First-principles data

PET-OMAD-S (machine-learned potential) gives CuPt (space group Pm-3m) a cell volume (Z = 1) of 26.33 Å³.
PBEsol gives Sn3U (space group Pm-3m) (remark: not the ground state) a cell volume (Z = 1) of 93.69 Å³.
PBE+D3 gives h-lutetium manganite (space group P6_3cm) a cell volume (Z = 6) of 357.3 Å³.
PET-OMat-S (machine-learned potential) predicts that tetragonal CsO2 (space group I4/mmm) has a cell volume of 148.5 Å³ and a number of formula units Z of 2.
PBEsol predicts that InPt2Sr2 (space group C2/c) has a cell volume (Z = 4) of 489.1 Å³ and a volume per atom of 24.45 Å³.
PBEsol predicts that CaLuPO (space group R-3m) has a cell volume (hexagonal axes, 24 atoms) of 462.7 Å³.
r2SCAN gives InCu2Ti2 (space group P4/mbm) a cell volume (10 atoms) of 155.9 Å³.
PBEsol predicts that SnZnYb (space group P6_3mc) has a cell volume (Z = 2) of 131.6 Å³.
PBEsol gives fcc Ca (space group Fm-3m) a cell volume of 162.3 Å³ and a number of atoms in the cell of 4.
PET-MAD-S 1.6 (machine-learned potential) predicts that ZrLa2N2S2 (space group P-6m2) has a cell volume (Z = 1) of 143.8 Å³.
r2SCAN predicts that Rh2BaB2 (space group Fddd) has a cell volume of 640.0 Å³ and a number of formula units Z of 8.
r2SCAN+U gives MnCs2O3 (space group Cmcm) a cell volume (24 atoms) of 540.7 Å³.
r2SCAN predicts that Mn3Hf2Si (space group P6_3/mmc) has a cell volume of 180.6 Å³, a number of atoms in the cell of 12 and a volume per atom of 15.05 Å³.
MS-B86bl predicts that SrNiSi (space group P4/nmm) has a cell volume of 143.6 Å³ and a number of atoms in the cell of 6.
r2SCAN+rVV10 gives Np2NaCsCl8 (space group C2/m) a cell volume (24 atoms) of 680.6 Å³ and a volume per atom of 28.36 Å³.
LDA predicts that Cu (space group Fm-3m) has a cell volume (4 atoms) of 43.52 Å³.